{"compound": "BaCrH₈", "space_group": "I4̄m2, tetragonal", "method": "DFT (r2SCAN)", "unit cell volume (20 atoms) [Å³]": 202.8}
{"compound": "In4Sn4Bi3Sb", "space_group": "P-43m", "method": "rMS-RPBEl", "volume of the unit cell (Z = 1) [Å³]": 397.7}
{"compound": "C₂SiZr", "space_group": "R3m, rhombohedral", "method": "DFT (r2SCAN)", "conventional cell volume (hexagonal axes) [Å³]": 160.2, "number of atoms in the cell": 12}
{"compound": "D022 Al₃V", "method": "PET-OMAD-S (machine-learned potential)", "cell volume [Å³]": 115.1, "number of formula units Z": 2}
{"compound": "AgIn₂Ni₃", "space_group": "P6/mmm, hexagonal", "method": "DFT (r2SCAN)", "cell volume [Å³]": 100.1, "number of atoms in the cell": 6, "volume per atom [Å³]": 16.68}
{"compound": "F₁₃Li₂Mg₁₀N₃", "space_group": "I4/mmm, tetragonal", "method": "r2SCAN+rVV10", "unit cell volume [Å³]": 581.3, "number of formula units Z": 2, "volume per atom [Å³]": 10.38}
{"compound": "FeNbO₆Pb₂", "space_group": "P4/mmm, tetragonal", "method": "r2SCAN+rVV10", "cell volume V (10 atoms) [Å³]": 127.3, "volume per atom [Å³]": 12.73}
{"compound": "Cd₄Hg₂SSe₅", "space_group": "P3m1, trigonal", "method": "DFT-PBE", "conventional cell volume [Å³]": 354.2, "number of formula units Z": 1, "volume per atom [Å³]": 29.51}
{"compound": "CoRu", "space_group": "Pmma, orthorhombic", "method": "PET-OMat-S (machine-learned potential)", "cell volume (Z = 2) [Å³]": 48.47}
{"compound": "AsBSnZr₆", "space_group": "P6̄, hexagonal", "method": "DFT (r2SCAN)", "unit cell volume [Å³]": 178.2, "number of atoms in the cell": 9}
{"compound": "AuCu5P", "space_group": "P4/mmm", "method": "DFT-PBEsol", "unit cell volume [Å³]": 92.22, "number of formula units Z": 1}
{"compound": "HoPd2Ge", "space_group": "Pnma", "method": "DFT (r2SCAN)", "volume of the conventional unit cell [Å³]": 287.4, "number of atoms in the cell": 16}
{"compound": "Ba4SnPb3S8", "space_group": "P1", "method": "DFT (r2SCAN)", "volume of the unit cell (16 atoms) [Å³]": 493.4, "volume per atom [Å³]": 30.84}
{"compound": "NbSi₂Ta", "space_group": "R3̄m, rhombohedral", "method": "PET-OMAD-S (machine-learned potential)", "unit cell volume (hexagonal axes) [Å³]": 199.0, "number of formula units Z": 3, "volume per atom [Å³]": 16.59}
{"compound": "As₄Nb₃Te₄V", "space_group": "C2, monoclinic", "method": "DFT-PBEsol", "conventional cell volume (Z = 2) [Å³]": 481.7}
{"compound": "Hf₄Zr₅", "space_group": "P6₃/mmc, hexagonal", "method": "DFT-PBEsol", "cell volume V [Å³]": 1193, "number of atoms in the cell": 54, "volume per atom [Å³]": 22.10}
{"compound": "Si₃Sn", "space_group": "Pmmn, orthorhombic", "method": "DFT (r2SCAN)", "unit cell volume [Å³]": 187.0, "number of formula units Z": 2}
{"compound": "AlHfMn", "space_group": "Amm2, orthorhombic", "method": "DFT-PBE", "unit cell volume [Å³]": 382.6, "number of formula units Z": 8}
{"compound": "GeHfN₂O", "space_group": "I4mm, tetragonal", "method": "B3PW91", "unit-cell volume (10 atoms) [Å³]": 151.8}
{"compound": "orthorhombic Ag2SO4", "space_group": "Fddd", "method": "revPBE", "cell volume [Å³]": 971.6, "number of formula units Z": 8}
{"compound": "AsCd₂I", "space_group": "I4̄2d, tetragonal", "method": "CAM-B3LYP", "unit-cell volume (Z = 4) [Å³]": 554.8, "volume per atom [Å³]": 34.68}
{"compound": "InAl2GaO6", "space_group": "R3", "method": "DFT (r2SCAN)", "unit cell volume (hexagonal axes) [Å³]": 292.7, "number of atoms in the cell": 30}
{"compound": "TiPtSe4", "space_group": "P2/m", "method": "PBE+D3(BJ)", "unit cell volume [Å³]": 124.3, "number of formula units Z": 1}
{"compound": "BaCu₂Si₂Sr", "space_group": "P3̄m1, trigonal", "method": "hybrid DFT (HSE06)", "cell volume V [Å³]": 145.7, "number of formula units Z": 1, "volume per atom [Å³]": 24.28}